Simulation summary

With r2SCAN+rVV10, we obtain for the (001) facet of Ba4Ge4H (Pmmn) a surface energy of 0.50 J/m^2.